At the r²SCAN+U level, Ni8Co3Mn3O16 (space group No. 12) shows a bulk modulus K of 177 GPa.